{"formula": "TaNbSi", "sg": "Fmmm", "xc": "DFT-PBEsol", "lowest optical phonon at the zone centre (negative if imaginary) [cm⁻¹]": 110.1}